{"formula": "monoclinic Ca2Ti3O8", "sg": "C2/m", "xc": "r2SCAN+rVV10", "volume per atom [Å³/atom]": 12.2}
{"formula": "Zr3ScIn2Al2", "sg": "I4mm", "xc": "MS-B86bl", "DOS within ~0.4 eV of EF [states/eV per atom]": 0.729, "mixing energy relative to Zr2InAl and Sc2InAl in the P4/mmm structure [meV/atom]": 13.76}
{"formula": "cubic Zn4B6O12Se", "sg": "I-43m", "xc": "r2SCAN", "K/μ": 2.14, "longitudinal sound velocity [km/s]": 8.40, "transverse sound velocity [km/s]": 4.51, "Debye velocity [km/s]": 5.03, "ΘD [K]": 700, "κph,min [W/m·K]": 2.1}
{"formula": "monoclinic Ba3YSb3", "sg": "C2/c", "xc": "r2SCAN+rVV10", "principal EFG component Vzz at the Y site [×10²¹ V/m²]": 3.40, "quadrupole asymmetry parameter for yttrium": 0.07}